Calculated properties

With phonons at Γ and the response to a field (r2SCAN), we obtain for CuAlSeS (space group No. 9) (temperature: 600, bands: hse06, carriers: holes, doping: 19) an ε_static as supplied to AMSET of 8.4 and an effective polar optical phonon energy ħω_po of 46 meV. Calculations on Lu3CuO6 (space group No. 2) with phonons at Γ and the response to a field (r2SCAN+U) yield an ε_static as supplied to AMSET of 16.5 and an effective polar optical phonon energy ħω_po of 48 meV. With phonons at Γ and the response to a field (r2SCAN), we obtain for MgCd2ZnSb4 (space group No. 7) (temperature: 600, bands: hse06, carriers: holes, doping: 19) an ε_static as supplied to AMSET of 26.4 and an effective polar optical phonon energy ħω_po of 13 meV. Calculations on YVO4 (space group No. 141) (temperature: 900, bands: hse06, carriers: electrons, doping: 19) with phonons at Γ and the response to a field (r2SCAN) yield an ε_static as supplied to AMSET of 11.2 and an effective polar optical phonon energy ħω_po of 62 meV.